We ran r²SCAN on Ba4CuAu3 (space group Pmm2) and found that its real part ε1 of the complex permittivity for 633 nm light is -4.9 and its imaginary part of the relative permittivity at 633 nm is 7.7.
We ran r²SCAN on β-brass (CuZn) (space group Pm-3m) and found that its real part ε1 of the complex permittivity for 633 nm light is -15 and its imaginary part of the relative permittivity at 633 nm is 1.3.
We ran r²SCAN on Y2Ni2In (space group P4/mbm) and found that its real part ε1 of the complex permittivity for 633 nm light is -4.6 and its imaginary part of the relative permittivity at 633 nm is 19.
We ran r²SCAN on YHf2Zn6 (space group P6/mmm, No. 191) and found that its real part ε1 of the complex permittivity for 633 nm light is -4.5 and its imaginary part of the relative permittivity at 633 nm is 15.
When YSc3As4 (space group Cmmm, No. 65) is calculated with r²SCAN, the real part ε1 of the complex permittivity for 633 nm light is 8.6 and the imaginary part of the relative permittivity at 633 nm is 14.
We ran r²SCAN on CaTiNbIr2 (space group I-4m2, No. 119) and found that its real part ε1 of the complex permittivity for 633 nm light is 5.3 and its imaginary part of the relative permittivity at 633 nm is 14.
When Sc2Ni9Sn (space group P4/mmm, No. 123) is calculated with r²SCAN, the real part ε1 of the complex permittivity for 633 nm light is -6.7 and the imaginary part of the relative permittivity at 633 nm is 28.
We ran r²SCAN on Sc2PdAl (space group P4/mmm, No. 123) and found that its real part ε1 of the complex permittivity for 633 nm light is -1.2 and its imaginary part of the relative permittivity at 633 nm is 14.
When SrRh2Ga2 (space group I4/mmm, No. 139) is calculated with r²SCAN, the real part ε1 of the complex permittivity for 633 nm light is -7.1 and the imaginary part of the relative permittivity at 633 nm is 18.
We ran r²SCAN on YSc2Pt2In3 (space group Amm2, No. 38) and found that its real part ε1 of the complex permittivity for 633 nm light is -6.0 and its imaginary part of the relative permittivity at 633 nm is 20.
When Ni2NbSb (space group P63/mmc, No. 194) is calculated with r²SCAN, the real part ε1 of the complex permittivity for 633 nm light is 17 and the imaginary part of the relative permittivity at 633 nm is 27.
We ran r²SCAN on BaAl2 (space group Fd-3m, No. 227) and found that its real part ε1 of the complex permittivity for 633 nm light is -8.0 and its imaginary part of the relative permittivity at 633 nm is 17.
When HfPdGa2 (space group P4/mmm, No. 123) is calculated with r²SCAN, the real part ε1 of the complex permittivity for 633 nm light is -1.7 and the imaginary part of the relative permittivity at 633 nm is 18.
When Nb4Ni2N (space group Fd-3m, No. 227) is calculated with r²SCAN, the real part ε1 of the complex permittivity for 633 nm light is 3.7 and the imaginary part of the relative permittivity at 633 nm is 25.
We ran r²SCAN on SrAg2As2 (space group I4/mmm, No. 139) and found that its real part ε1 of the complex permittivity for 633 nm light is -0.35 and its imaginary part of the relative permittivity at 633 nm is 13.
When MgNi2Si2 (space group I4/mmm, No. 139) is calculated with r²SCAN, the real part ε1 of the complex permittivity for 633 nm light is -11 and the imaginary part of the relative permittivity at 633 nm is 14.
When Ca2Zn3Si (space group Fmmm, No. 69) is calculated with r²SCAN, the real part ε1 of the complex permittivity for 633 nm light is -5.8 and the imaginary part of the relative permittivity at 633 nm is 18.
We ran r²SCAN on MoRuP (space group P-62m, No. 189) and found that its real part ε1 of the complex permittivity for 633 nm light is 4.6 and its imaginary part of the relative permittivity at 633 nm is 32.
We ran r²SCAN on MgIr2 (space group P63/mmc, No. 194) and found that its real part ε1 of the complex permittivity for 633 nm light is -0.46 and its imaginary part of the relative permittivity at 633 nm is 32.
When Sr2Pt3Sn4Ge (space group P-4m2, No. 115) is calculated with r²SCAN, the real part ε1 of the complex permittivity for 633 nm light is -6.5 and the imaginary part of the relative permittivity at 633 nm is 15.
We ran r²SCAN on ZnPt2Se3 (space group P-3m1, No. 164) and found that its real part ε1 of the complex permittivity for 633 nm light is 9.1 and its imaginary part of the relative permittivity at 633 nm is 19.
We ran r²SCAN on Pt2Ag2Au3 (space group C2/m, No. 12) and found that its real part ε1 of the complex permittivity for 633 nm light is -8.0 and its imaginary part of the relative permittivity at 633 nm is 19.
We ran r²SCAN on Ca3Zn3Al8 (space group Immm, No. 71) and found that its real part ε1 of the complex permittivity for 633 nm light is -3.0 and its imaginary part of the relative permittivity at 633 nm is 32.
We ran r²SCAN on MoIrGa (space group I4mm, No. 107) and found that its real part ε1 of the complex permittivity for 633 nm light is 8.9 and its imaginary part of the relative permittivity at 633 nm is 35.
We ran r²SCAN on SrRhZn2Ga (space group P4/mmm) and found that its real part ε1 of the complex permittivity for 633 nm light is 9.5 and its imaginary part of the relative permittivity at 633 nm is 12.
We ran r²SCAN on Sc2TiRu2 (space group Cmmm, No. 65) and found that its real part ε1 of the complex permittivity for 633 nm light is 9.4 and its imaginary part of the relative permittivity at 633 nm is 28.
We ran r²SCAN on TiV5C3 (space group C2/m, No. 12) and found that its real part ε1 of the complex permittivity for 633 nm light is 3.9 and its imaginary part of the relative permittivity at 633 nm is 24.
When Hf5TiN5 (space group C2/m) is calculated with r²SCAN, the real part ε1 of the complex permittivity for 633 nm light is -5.9 and the imaginary part of the relative permittivity at 633 nm is 11.
When Ta2IrGa3 (space group P63/mmc, No. 194) is calculated with r²SCAN, the real part ε1 of the complex permittivity for 633 nm light is 4.2 and the imaginary part of the relative permittivity at 633 nm is 18.
We ran r²SCAN on CaAgAu4 (space group F-43m, No. 216) and found that its real part ε1 of the complex permittivity for 633 nm light is -7.7 and its imaginary part of the relative permittivity at 633 nm is 11.
When Ba2Ag3InSn4 (space group P-4m2) is calculated with r²SCAN, the real part ε1 of the complex permittivity for 633 nm light is 2.6 and the imaginary part of the relative permittivity at 633 nm is 17.
When SrPd4In6 (space group P-6m2, No. 187) is calculated with r²SCAN, the real part ε1 of the complex permittivity for 633 nm light is -14 and the imaginary part of the relative permittivity at 633 nm is 14.